TaNi2Ge3 (space group P4/mmm); PBEsol+DMFT; Sommerfeld constant: 6.636 mJ/(mol K²)
AlN (space group P4₂/mnm); PBEsol; wavenumber of the lowest-lying optical phonon at the Brillouin zone centre (negative if imaginary): 141.3 cm-1; isotropically averaged linear thermal expansion coefficient (TEC) at 300 K: 2.895 ×10⁻⁶ K⁻¹; Grüneisen parameter at 300 K: 0.698; heat capacity Cp at 300 K: 30.74 J/(mol K); absolute entropy at 298.15 K: 21.22 J/(mol K) [measured: AlN (P63mc): linear thermal expansion coefficient 4.6 10⁻⁶/K (98% AlN ceramic), heat capacity 30.2 J/(mol K) (ceramic, 300 K), standard entropy 20.8 J/(mol K) (298 K)]
MoNi₅Pt₆ (space group Immm); r2SCAN; energy above the convex hull: 6 meV atom⁻¹; cohesive energy per atom: 5.43 eV/atom; N(EF): 0.70 per eV per atom; Sommerfeld parameter γ from the bare DOS at EF: 19.8 mJ/(mol K²); crystallographic density Dx: 16.08 g/cm3; formation energy with SOC: -0.175 eV/atom
Cr₃RhN (space group Pm3̄m); r2SCAN; vibrational entropy at 50 K: 8.5 J/(mol K); vibrational entropy at 100 K: 37.5 J/(mol K); vibrational entropy at 200 K: 90.0 J/(mol K); vibrational entropy at 298 K: 129.0 J/(mol K); vibrational entropy at 600 K: 207.5 J/(mol K); vibrational entropy at 1000 K: 269.0 J/(mol K)
La₈CoRhPd₂ (space group P2/m); r2SCAN; energy above the convex hull: 88 meV atom⁻¹; cohesive energy per atom: 4.53 eV/atom; N(EF): 0.81 per eV per atom; Sommerfeld parameter γ from the bare DOS at EF: 22.8 mJ/(mol K²); crystallographic density Dx: 6.53 g/cm3
amorphous Si56Ca44 oxynitride with 18% N; r²SCAN+rVV10 (remark: a learned potential made the glass); vibrational contribution to the entropy at 300 K: 1.96 k_B per atom; zero-point vibrational energy (ZPVE): 88.3 meV atom⁻¹
Ru₄Co₄Au (space group I4/mmm); PBEsol+DMFT; Sommerfeld constant: 39.807 mJ/(mol K²)
YScFe₄B₄ (space group P4/mmm); r2SCAN; energy above the convex hull: 60 meV atom⁻¹; cohesive energy per atom: 5.56 eV/atom; N(EF): 0.34 per eV per atom; Sommerfeld parameter γ from the bare DOS at EF: 7.9 mJ/(mol K²); crystallographic density Dx: 5.95 g/cm3
MoReSi₂ (space group P6̄m2); a learned potential, quasi-harmonic to first order, at constant pressure, on a structure that the potential relaxed and DFT didn't; Cp at 300 K (MLIP): 85.6 J/(mol K)
Sc₅Bi₂As (space group Pnma); r2SCAN; energy above the convex hull: 0.0 meV atom⁻¹; cohesive energy per atom: 4.36 eV/atom; N(EF): 0.72 per eV per atom; Sommerfeld parameter γ from the bare DOS at EF: 13.52 mJ/(mol K²); crystallographic density Dx: 6.50 g/cm3; formation energy with SOC: -0.893 eV/atom
CuAgAu₄ (space group Cmmm); r2SCAN; energy above the convex hull: 59 meV atom⁻¹; cohesive energy per atom: 3.41 eV/atom; N(EF): 0.28 per eV per atom; Sommerfeld parameter γ from the bare DOS at EF: 3.96 mJ/(mol K²); crystallographic density Dx: 15.87 g/cm3; formation energy with SOC: 0.002 eV/atom
ScCuSi (space group P6̄2m); r2SCAN; constant-volume heat capacity (Cv, 50 K): 12.0 J/(mol K); constant-volume heat capacity (Cv, 100 K): 36.3 J/(mol K); constant-volume heat capacity (Cv, 200 K): 59.7 J/(mol K); constant-volume heat capacity (Cv, 298 K): 67.2 J/(mol K); constant-volume heat capacity (Cv, 600 K): 72.9 J/(mol K); constant-volume heat capacity (Cv, 1000 K): 74.1 J/(mol K)